Calculated properties

## orthorhombic Ag2 F2 Hg1 S1 in Cmcm
r2SCAN results
distance to the convex hull: 38 meV/atom
cohesive energy per atom: 2.69 eV atom⁻¹
density: 7.08 g/cm^3
formation energy per atom including spin-orbit coupling: -0.865 eV atom⁻¹

## monoclinic Cu2 Hf1 Te3 in C2/m
r2SCAN results
distance to the convex hull: 0.0 meV/atom
cohesive energy per atom: 4.05 eV atom⁻¹
density: 7.60 g/cm^3
formation energy per atom including spin-orbit coupling: -0.549 eV atom⁻¹

## orthorhombic Cu1 Fr1 Pa1 Se3 in Cmcm
r2SCAN+rVV10 results
distance to the convex hull: 0.0 meV/atom
density: 6.93 g/cm^3
formation energy per atom including spin-orbit coupling: -1.361 eV atom⁻¹

## Ce(HCO2)3 in R3m
r2SCAN+U results
distance to the convex hull: 121 meV/atom
density: 3.36 g/cm^3

## monoclinic Cs2 La1 Se4 Y1 in P2/m
r2SCAN+rVV10 results
distance to the convex hull: 9 meV/atom
cohesive energy per atom: 4.68 eV atom⁻¹
density: 4.96 g/cm^3

## cubic Cu1 Ir1 Sn1 Ti1 in F-43m
r2SCAN results
distance to the convex hull: 107 meV/atom
cohesive energy per atom: 5.18 eV atom⁻¹
density: 11.31 g/cm^3
formation energy per atom including spin-orbit coupling: -0.430 eV atom⁻¹

## monoclinic Cl1 Hg1 O4 Tc1 in C2/m
r2SCAN+rVV10 results
distance to the convex hull: 4 meV/atom
cohesive energy per atom: 4.04 eV atom⁻¹
density: 5.03 g/cm^3
formation energy per atom including spin-orbit coupling: -1.168 eV atom⁻¹

## triclinic C19H16ClNO2 in P-1
r2SCAN+rVV10 results
distance to the convex hull: 213 meV/atom
cohesive energy per atom: 5.14 eV atom⁻¹
density: 1.43 g/cm^3

## triclinic C28H28N2NiO2S4 in P-1
r2SCAN+rVV10 results
distance to the convex hull: 183 meV/atom
cohesive energy per atom: 4.91 eV atom⁻¹
density: 1.53 g/cm^3

## orthorhombic AgF2 (argentic fluoride) in Cmce
r2SCAN+rVV10 results
distance to the convex hull: 0.0 meV/atom
cohesive energy per atom: 2.99 eV atom⁻¹
density: 5.95 g/cm^3
measured: AgF2 (orthorhombic, Pbca): density 5.942 g/cm³

## Ga2O3 in Pbcn
r2SCAN results
distance to the convex hull: 77 meV/atom
cohesive energy per atom: 4.85 eV atom⁻¹
density: 6.63 g/cm^3
measured: Ga2O3 (corundum, R-3c): density 6.44 g/cm³ (calculated from unit cell); Ga2O3 (β, monoclinic, C2/m): cohesive energy 4.9031 eV per atom (0 K)

## monoclinic Br6 In1 Rb2 Tl3 in C2/m
r2SCAN+rVV10 results
distance to the convex hull: 38 meV/atom
cohesive energy per atom: 2.92 eV atom⁻¹
density: 5.13 g/cm^3
formation energy per atom including spin-orbit coupling: -1.182 eV atom⁻¹

## monoclinic Fr1 Rb1 Te5 in Cm
r2SCAN+rVV10 results
distance to the convex hull: 8 meV/atom
density: 5.47 g/cm^3
formation energy per atom including spin-orbit coupling: -0.636 eV atom⁻¹

## orthorhombic Ba3 Ga1 Sb3 in Pnma
r2SCAN+rVV10 results
distance to the convex hull: 54 meV/atom
cohesive energy per atom: 3.65 eV atom⁻¹
density: 5.35 g/cm^3
formation energy per atom including spin-orbit coupling: -1.072 eV atom⁻¹
measured: Ba3 Ga1 Sb3 (orthorhombic, Pnma): density 5.28 g/cm³ (calculated from X-ray cell)

## rhombohedral O16 Sr2 Zr7 in R-3
r2SCAN results
distance to the convex hull: 0.0 meV/atom
cohesive energy per atom: 7.24 eV atom⁻¹
density: 5.57 g/cm^3

## hexagonal Cs2 O3 Os1 in P6_3/mmc
r2SCAN+rVV10 results
distance to the convex hull: 67 meV/atom
cohesive energy per atom: 4.56 eV atom⁻¹
density: 5.13 g/cm^3
formation energy per atom including spin-orbit coupling: -1.433 eV atom⁻¹

## AuAsSe in Pca21
r2SCAN+rVV10 results
distance to the convex hull: 16 meV/atom
cohesive energy per atom: 3.28 eV atom⁻¹
density: 8.33 g/cm^3
formation energy per atom including spin-orbit coupling: -0.094 eV atom⁻¹

## KTlV2Br8 in R-3
r2SCAN+U+rVV10 results
distance to the convex hull: 91 meV/atom
density: 4.02 g/cm^3
formation energy per atom including spin-orbit coupling: -1.085 eV atom⁻¹

## trigonal C1 Ca2 F2 N2 in P-3m1
r2SCAN results
distance to the convex hull: 11 meV/atom
cohesive energy per atom: 5.70 eV atom⁻¹
density: 2.66 g/cm^3

## monoclinic Cl6 Co1 Mo1 Rb1 in C2
r2SCAN+U+rVV10 results
distance to the convex hull: 24 meV/atom
density: 2.95 g/cm^3

## orthorhombic O9 Rb1 S2 V1 in P2_12_12_1
r2SCAN results
distance to the convex hull: 0.0 meV/atom
cohesive energy per atom: 4.70 eV atom⁻¹
density: 3.07 g/cm^3

## orthorhombic Cd1 O4 Pu1 in Cmmm
r2SCAN+U results
distance to the convex hull: 65 meV/atom
density: 8.33 g/cm^3

## tetragonal As2 F2 O1 Sr2 Ti2 in I4/mmm
r2SCAN results
distance to the convex hull: 0.0 meV/atom
cohesive energy per atom: 5.23 eV atom⁻¹
density: 4.93 g/cm^3

## rhombohedral KCmSe2 in R-3m
r2SCAN+rVV10 results
distance to the convex hull: 0.0 meV/atom
cohesive energy per atom: 4.56 eV atom⁻¹
density: 6.20 g/cm^3
total magnetic moment: 0.00 μB per formula unit
formation energy per atom including spin-orbit coupling: -1.932 eV atom⁻¹